Computed values

Formula & Symmetry & Theory & Result \\
\hline
trigonal K$_{3}$HoV$_{2}$O$_{8}$ & #164 & r²SCAN & electrons per atom (filled shells, K 3p) 6.0; band centre from the valence band top (filled shells, K 3p) -11.40 eV; electrons per atom (filled shells, Ho 5d) 1.2; band centre from the valence band top (filled shells, Ho 5d) -2.55 eV; electrons per atom (filled shells, V 3d) 3.0; band centre from the valence band top (filled shells, V 3d) -2.76 eV \\
monoclinic Yb$_{2}$P$_{2}$O$_{7}$ & #12 & r²SCAN & electrons per atom (filled shells, Yb 5d) 0.8; band centre from the valence band top (filled shells, Yb 5d) -8.38 eV; electrons per atom (filled shells, Yb 4f) 13.9; band centre from the valence band top (filled shells, Yb 4f) -0.10 eV; electrons per atom (filled shells, P 3p) 0.9; band centre from the valence band top (filled shells, P 3p) -10.23 eV \\
Pa7Tl & Fm-3m & r²SCAN & electrons per atom (filled shells, Pa 6d) 2.8; band centre from the Fermi level (filled shells, Pa 6d) -1.97 eV; electrons per atom (filled shells, Pa 5f) 1.6; band centre from the Fermi level (filled shells, Pa 5f) -0.90 eV; electrons per atom (filled shells, Tl 6s) 1.0; band centre from the Fermi level (filled shells, Tl 6s) -7.05 eV \\
hexagonal Hf$_{3}$CoAl$_{3}$Si$_{2}$ & #189 & r²SCAN & electrons per atom (filled shells, Si 3p) 3.0; band centre from the Fermi level (filled shells, Si 3p) -3.97 eV \\
monoclinic Ni$_{2}$FeTe$_{6}$ & #12 & r2SCAN+rVV10 & electrons per atom (filled shells, Ni 3d) 8.8; band centre from the Fermi level (filled shells, Ni 3d) -2.56 eV; electrons per atom (filled shells, Fe 3d) 6.9; band centre from the Fermi level (filled shells, Fe 3d) -2.24 eV; electrons per atom (filled shells, Te 5s) 1.9; band centre from the Fermi level (filled shells, Te 5s) -11.74 eV \\
orthorhombic Y$_{3}$HfAs$_{4}$ & #65 & r²SCAN & electrons per atom (filled shells, Y 4d) 2.0; electrons per atom (filled shells, Hf 5d) 2.8; electrons per atom (filled shells, As 4s) 1.5; band centre from the Fermi level (filled shells, As 4s) -11.29 eV; electrons per atom (filled shells, As 4p) 3.9; band centre from the Fermi level (filled shells, As 4p) -3.24 eV \\
rhombohedral Tl$_{2}$YInCl$_{6}$ & #146 & r2SCAN+rVV10 & electrons per atom (filled shells, Tl 6s) 1.9; band centre from the valence band top (filled shells, Tl 6s) -3.85 eV; electrons per atom (filled shells, Tl 6p) 0.7; electrons per atom (filled shells, Y 4d) 1.6; electrons per atom (filled shells, In 5s) 1.9; band centre from the valence band top (filled shells, In 5s) -1.85 eV \\
orthorhombic Ba$_{3}$AlS$_{4}$Br & #62 & r2SCAN+rVV10 & electrons per atom (filled shells, Ba 5p) 6.0; band centre from the valence band top (filled shells, Ba 5p) -11.99 eV; electrons per atom (filled shells, Al 3p) 1.8; electrons per atom (filled shells, S 3p) 5.2; band centre from the valence band top (filled shells, S 3p) -1.36 eV; electrons per atom (filled shells, Br 4p) 5.8 \\
NdIr2Ge2 & P4/nmm & r²SCAN & electrons per atom (filled shells, Ge 4p) 2.8; band centre from the Fermi level (filled shells, Ge 4p) -4.01 eV \\
orthorhombic Fe$_{2}$IrPt$_{6}$ & #69 & r²SCAN & electrons per atom (filled shells, Fe 3d) 6.4; band centre from the Fermi level (filled shells, Fe 3d) -4.01 eV; electrons per atom (filled shells, Ir 5d) 8.0; band centre from the Fermi level (filled shells, Ir 5d) -3.33 eV; electrons per atom (filled shells, Pt 5d) 9.0; band centre from the Fermi level (filled shells, Pt 5d) -3.64 eV \\
monoclinic Zn$_{4}$ZrTiO$_{8}$ & #12 & r²SCAN & electrons per atom (filled shells, Zn 3d) 9.9; band centre from the valence band top (filled shells, Zn 3d) -4.75 eV; electrons per atom (filled shells, Zr 4d) 1.8; band centre from the valence band top (filled shells, Zr 4d) -4.18 eV; electrons per atom (filled shells, Ti 3d) 1.9; band centre from the valence band top (filled shells, Ti 3d) -3.82 eV \\
La3Rh2Cu2Ge2Si2 & Immm & r²SCAN & electrons per atom (filled shells, Cu 3d) 9.7; band centre from the Fermi level (filled shells, Cu 3d) -3.44 eV; electrons per atom (filled shells, Ge 4s) 1.3; band centre from the Fermi level (filled shells, Ge 4s) -8.56 eV; electrons per atom (filled shells, Ge 4p) 3.1; band centre from the Fermi level (filled shells, Ge 4p) -2.40 eV \\
orthorhombic Co$_{2}$PdP & #63 & r²SCAN & electrons per atom (filled shells, Co 3d) 7.9; band centre from the Fermi level (filled shells, Co 3d) -2.24 eV; electrons per atom (filled shells, Pd 4d) 9.2; band centre from the Fermi level (filled shells, Pd 4d) -3.53 eV; electrons per atom (filled shells, P 3p) 3.7; band centre from the Fermi level (filled shells, P 3p) -5.89 eV \\
orthorhombic Sm$_{2}$SiO$_{4}$Se & #57 & r²SCAN & electrons per atom (filled shells, Sm 5d) 1.3; band centre from the valence band top (filled shells, Sm 5d) -4.47 eV; electrons per atom (filled shells, Si 3p) 0.9; band centre from the valence band top (filled shells, Si 3p) -6.56 eV; electrons per atom (filled shells, O 2p) 5.0; band centre from the valence band top (filled shells, O 2p) -4.96 eV \\
orthorhombic Zn$_{5}$Al & #38 & r²SCAN & electrons per atom (filled shells, Zn 3d) 10; band centre from the Fermi level (filled shells, Zn 3d) -8.09 eV; electrons per atom (filled shells, Al 3p) 3.2; band centre from the Fermi level (filled shells, Al 3p) -4.58 eV \\
RaU2O7 & I41/amd & r²SCAN & electrons per atom (filled shells, U 6d) 1.7; band centre from the valence band top (filled shells, U 6d) -3.23 eV; electrons per atom (filled shells, U 5f) 2.6; band centre from the valence band top (filled shells, U 5f) -1.67 eV; electrons per atom (filled shells, O 2p) 4.5; band centre from the valence band top (filled shells, O 2p) -2.17 eV \\